DFT results

r²SCAN predicts that the (112) surface of Sr2ZnMoO6 (space group I4/m) (ending in 2 O over O, from the bulk band edges) has a surface ionization energy of 6.46 eV.

HSE predicts that As1 Au1 Sr1(11-20) (space group P-6m2) (8.9 Å film) has a surface ionization energy of 3.89 eV.

r²SCAN predicts that ordered BeGeAs1.5P0.5(100) (space group C2) (outermost layer a half-occupied layer of As, subsurface BeGe, from the bulk band edges) has a surface ionization energy of 5.35 eV.

r2SCAN+rVV10 gives the (100) surface of Na2SbOF5 (space group Pmn21) a surface ionization energy of 5.79 eV.

r²SCAN predicts that the (110) surface of K2(NO2)(NO3) (space group Pmc21) has a surface ionization energy of 4.70 eV.

r²SCAN predicts that the (101) surface of CO2 (space group P42/mnm) has a surface ionization energy of 9.17 eV.

HSE gives Ag2 Cd1 S1 Sn1 Te3(11-1) (space group Cm) (outermost layer Te, subsurface Sn, from the bulk band edges) a surface ionization energy of 5.34 eV.

HSE predicts that Ga2 Mg1 N4 Si1(110) (space group I-42m) (outermost layer MgSiN2, subsurface N, from the bulk band edges) has a surface ionization energy of 6.18 eV.

r2SCAN+U gives Li2 Mn1 O4 Si1(110) (space group Pmn21) (outermost layer Mn, subsurface O, from the bulk band edges) a surface ionization energy of 4.81 eV.

HSE predicts that F1 Se2 Sr1 Y1(101) (space group P4/nmm) (7.8 Å film) has a surface ionization energy of 4.61 eV.

r²SCAN predicts that La2 Mo1 O6(101) (space group I-42m) (outermost layer La, subsurface O, from the bulk band edges) has a surface ionization energy of 6.02 eV.

r2SCAN+rVV10 gives the (0001) surface of MgIn2Se2S2 (space group R-3m) (ending in Se over In, from the bulk band edges) a surface ionization energy of 6.01 eV.

HSE gives the (11-1) surface of Cu2ZnSiTe3S (space group Cm) (ending in Cu over Te, from the bulk band edges) a surface ionization energy of 5.57 eV.

r²SCAN gives cotunnite-type SrH2(001) (space group Pnma) (outermost layer H, subsurface Sr, from the bulk band edges) a surface ionization energy of 4.56 eV.

r²SCAN gives the (110) surface of wolframite-type MgWO4 (space group P2/c) (ending in O over O, from the bulk band edges) a surface ionization energy of 8.78 eV.

r2SCAN+rVV10 gives delafossite LaCuO2(01-12) a surface ionization energy of 4.14 eV.